Calculated properties

Within GFN1-xTB (tight binding), SiGe (Pmma, #51) (ε<sub>biax</sub> = +4.5% in the (010) plane, all other strains zero) is found to have an E(ε) − E(0) of 44.19 meV per atom and a half-trace of the in-plane stress tensor (compression negative) of 5.828 GPa.
Within r2SCAN, Ca<sub>6</sub>FeCrN<sub>6</sub> (P-6, #174) is found to have a mass per unit volume of 3.20 g/cm3, an energy relative to the most stable decomposition products of 18 meV per atom and an atomisation energy per atom of 4.53 eV/atom.
Within r2SCAN, CoRu<sub>3</sub> (Pmmn, #59) is found to have a stiffness matrix element C<sub>44</sub> of 149 GPa, a stiffness matrix element C<sub>55</sub> of 135 GPa and a stiffness matrix element C<sub>66</sub> of 130 GPa.
Within r2SCAN + SOC, mobile holes (h⁺) in C<sub>10</sub>H<sub>8</sub>CdCl<sub>2</sub>N<sub>2</sub> (Pban, #50) is found to have a Seebeck coefficient at 600 K and a carrier concentration of 1e+18 cm⁻³ of 739 μV K⁻¹, a Seebeck coefficient at 600 K and a carrier concentration of 1e+19 cm⁻³ of 540 μV K⁻¹, a Seebeck coefficient at 600 K and a carrier concentration of 1e+20 cm⁻³ of 342 μV K⁻¹ and a Seebeck coefficient at 600 K and a carrier concentration of 1e+21 cm⁻³ of 147 μV K⁻¹.
Within r2SCAN+U, Co-1212 (Sr<sub>2</sub>YCu<sub>2</sub>CoO<sub>7</sub>) is found to have a NN Co–O separation of 1.82 Å, a NN Cu–O separation of 1.92 Å, a NN Y–O separation of 2.37 Å and a NN Sr–O separation of 2.42 Å.
Within r2SCAN, Ca<sub>3</sub>Zn<sub>3</sub>Te<sub>2</sub>O<sub>12</sub> (Ia-3d, #230) is found to have an avg. Bader vol. (Ca) of 11.6 Å^3, an avg. Bader vol. (Zn) of 10.7 Å^3, an avg. Bader vol. (Te) of 8.5 Å^3 and an avg. Bader vol. (O) of 13.7 Å^3.
In experiments on Cu3Al (bcc, Im-3m), the Young's modulus is 81.4 GPa (polycrystal, 873 K). L12 Cu<sub>3</sub>Al was studied in PBEsol, where its DOS within ~0.2 eV of E<sub>F</sub> equals 0.296 states/eV per atom, its ⟨v<sub>F</sub>⟩ equals 10.61 10⁵ m/s, its Voigt–Reuss–Hill shear modulus equals 53.15 GPa, its aggregate Young's modulus Y (VRH) equals 142.6 GPa, its elastic stiffness constant C<sub>11</sub> equals 178.5 GPa and its elastic stiffness constant C<sub>12</sub> equals 135.8 GPa.
MoFe11C4 (P1) was studied in r2SCAN, where its zz component of the Mo electric-field-gradient tensor in its principal axis system equals 8.05 ×10²¹ V/m², its molybdenum electric field gradient (EFG) asymmetry parameter equals 0.40, its abs(C<sub>Q</sub>) for Mo equals 4.28 MHz and its highest nuclear quadrupole resonance frequency of molybdenum equals 1.25 MHz.
Within r2SCAN, V<sub>4</sub>ZnAsN<sub>2</sub> (P-6m2, #187) is found to have an average QTAIM charge of V of 1.26 e, an average QTAIM charge of Zn of -0.59 e, an average QTAIM charge of As of -0.95 e and an average QTAIM charge of N of -1.75 e.
The (110) surface of MgHfIr2 (Fm-3m) (11.2 Å film) was studied in r2SCAN, where its E<sub>surf</sub> equals 2.3 J/m2.
Within r2SCAN, Sc<sub>4</sub>AuS<sub>2</sub> (Cmcm, #63) is found to have a DOS at E<sub>F</sub> of 0.43 per eV per atom.
LiAgPa2S6 (R3) was studied in HSE06, where its computed E<sub>gap</sub> equals 2.1 eV.